## Ba₄Y₂Cu₆O₁₃ (Fmmm)
DFT-HSE06 results
maximum magnitude of the atomic-sphere moment μ(Cu): 0.67 μB

## Ti₃O₅ (P1)
DFT-HSE06 results
maximum magnitude of the atomic-sphere moment μ(Ti): 0.67 μB

## KSrCrO4 (Pnma)
DFT-HSE06 results
maximum magnitude of the atomic-sphere moment μ(Cr): 0.76 μB

## BaV₆O₁₁ (Cmcm)
DFT-HSE06 results
maximum magnitude of the atomic-sphere moment μ(V): 1.50 μB

## Ba₃YRh₂O₉ (P-3m1)
DFT-HSE06 results
maximum magnitude of the atomic-sphere moment μ(Rh): 0.86 μB
maximum magnitude of the atomic-sphere moment μ(O): 0.23 μB

## LaZn3Ti4O12 (Im-3)
DFT-HSE06 results
maximum magnitude of the atomic-sphere moment μ(Ti): 0.19 μB

## α-FeMoO4 (C2/m)
DFT-HSE06 results
maximum magnitude of the atomic-sphere moment μ(Fe): 3.46 μB

## KTi2F7 (P2/m)
DFT-HSE06 results
maximum magnitude of the atomic-sphere moment μ(Ti): 0.74 μB

## TiVO4 (P1)
DFT-HSE06 results
maximum magnitude of the atomic-sphere moment μ(V): 0.77 μB

## C7H10CoN2O11 (P-1)
DFT-HSE06 results
maximum magnitude of the atomic-sphere moment μ(Co): 2.65 μB

## Fe₁₀O₁₁ (P-1)
DFT-HSE06 results
maximum magnitude of the atomic-sphere moment μ(Fe): 3.97 μB
maximum magnitude of the atomic-sphere moment μ(O): 0.15 μB

## AgV₂(P₂O₇)₂ (P-1)
DFT-HSE06 results
maximum magnitude of the atomic-sphere moment μ(V): 1.53 μB